Simulation summary

Task: estimate the BLYP result for NbFeSb (F-43m).
Answer: average volume per atom 18.4 Å³ per atom

Q: What does r²SCAN give for CaSc$_3$Cu$_8$ (P3m1)?
A: The average volume per atom is 15.2 Å³ per atom.